Calculated properties

- VTlCl<sub>2</sub>F (P4/mmm): r2SCAN+U formation energy per atom -1.8 eV atom⁻¹